## V2O3F2 (space group P-1)
r²SCAN+U results
elastic constant (C44): 45.7 GPa
elastic constant (C55): 49.3 GPa
elastic constant (C66): 74.5 GPa
elastic constant (C14): 1.7 GPa
elastic constant (C15): -2.7 GPa
elastic constant (C16): 51.6 GPa

## Tl2BeSnTe4 (space group I-42m), (310) surface
r²SCAN+rVV10 results
surface energy: 0.4 J/m²

## Tl3NpCl6 (space group P21/c)
r²SCAN+U results
calculated band gap: 2.7 eV

## Sr2Rh3PtSn4 (space group P-4m2)
r²SCAN results
field gradient Vzz (Sr): 1.28 ×10²¹ V/m²
field gradient's asymmetry (Sr): 0.19
quadrupole coupling size (Sr): 9.47 MHz
highest NQR line (Sr): 1.57 MHz

## ZrTi4Co (space group C2/m)
r²SCAN results
quadrupole coupling size (Co): 15.6 MHz
highest NQR line (Co): 3.34 MHz

## BaAuCdGe2 (space group I-4m2)
LAK results
density of states within about 0.2 eV of the Fermi level: 0.263 states/eV per atom

## ScZrGe4 (space group Amm2)
r²SCAN results
calculated band gap: 0.0 eV

## Zr5FePb3 (space group P63/mcm)
r²SCAN results
magnetisation: 0.062 T
spin polarisation at Fermi level: 1 %

## ZnWO4 (space group P2/c), at 300 K
r²SCAN results
frequency below which heat is carried (50%): 71 cm-1
frequency below which heat is carried (90%): 350 cm-1

## Ba4BiSn3O12 (space group Im-3m)
r²SCAN results
permittivity at 633 nm (ε1): 4.8
permittivity at 633 nm (ε2): 1.2

## Sr4Sn3O10 (space group I4/mmm)
r²SCAN results
elastic constant (C11): 283 GPa
elastic constant (C12): 70.7 GPa
elastic constant (C13): 84.7 GPa
elastic constant (C33): 277 GPa
elastic constant (C44): 78.3 GPa
elastic constant (C66): 80.3 GPa

## BaCdO2 (space group P3121)
PET-OMat-S (machine-learned potential) results
remark: without LO-TO splitting
top optical phonon: 505 cm⁻¹

## HfO2 (hafnium(IV) oxide) (space group P42/nmc), C at an interstitial site (C_i)
DD-RSH-CAM results
transition level above valence band (+1/0): 4.74 eV
transition level below conduction band (+1/0): 2.65 eV

## C18H30Br2N6O8 (space group P-1)
r²SCAN+rVV10 results
energy above hull: 189 meV/atom
cohesive energy: 4.50 eV/atom
density: 1.80 g/cm³

## amorphous 80TeO2·20Li2O
r²SCAN+rVV10 results
remark: a learned potential made the glass
electronic dielectric constant: 4.07
static dielectric constant: 21.1

## Ca3(SeO4)(TeO3)2 (space group P21), at 300 K
r²SCAN results
frequency below which heat is carried (50%): 38 cm-1
frequency below which heat is carried (90%): 220 cm-1

## BaRh2Si9 (space group C2/c), substitutional Al on the Si site (Al_Si), site 8f at 0.13 0.46 0.39, in the growth that favours it most
r²SCAN with HSE06 band edges results
formation energy with Fermi level in mid gap: 0.73 eV

## Ca2(O2)Cl2 (space group C2/m)
r²SCAN with spin–orbit coupling results
valence spin splitting: 0.00 meV
valence spin splitting coefficient α: 0.00 eV Å
conduction spin splitting: 0.00 meV
conduction spin splitting coefficient α: 0.00 eV Å

## SrNi2In2 (space group C2/m)
GGA-PBEsol results
bulk modulus: 64 GPa

## Ta2Nb4W (space group P-1)
r²SCAN results
elastic constant (C11): 247 GPa
elastic constant (C12): 174 GPa
elastic constant (C13): 171 GPa
elastic constant (C22): 255 GPa
elastic constant (C23): 169 GPa
elastic constant (C33): 259 GPa

## a-O62.5Al25Hf12.5, substitutional As on the Al site (As_Al)
HSE06 results
remark: this method failed its lab check; a learned potential made the glass
standard deviation over sites of the transition level above valence band (+2/+1): 0.46 eV
standard deviation over sites of the transition level above valence band (+1/0): 0.35 eV
standard deviation over sites of the transition level above valence band (0/-1): 0.31 eV
standard deviation over sites of the transition level above valence band (+2/0): 0.35 eV

## HfZr2Mn9 (space group P3m1)
r²SCAN results
nearest neighbours (Mn–Mn): 2.52 Å
nearest neighbours (Zr–Mn): 2.96 Å
nearest neighbours (Hf–Mn): 2.97 Å

## CoAuSe2 (space group R-3m)
r²SCAN results
states at Fermi level with spin-orbit coupling: 0.08 per eV per atom

## NbPd5Pt6 (space group Immm)
r²SCAN results
mean Bader charge (Nb): 1.74 e
mean Bader charge (Pd): 0.03 e
mean Bader charge (Pt): -0.32 e